Simulation summary

When ordered Cs₀.₅Na₀.₅Si (space group I4₁/acd) is calculated with r2SCAN+rVV10, the unit cell volume is 2305 Å³ and the number of atoms in the cell is 64.
We ran DFT-PBEsol on Ti6CuPd (space group Pm-3) and found that its unit cell volume is 122.3 Å³ and its number of atoms in the cell is 8.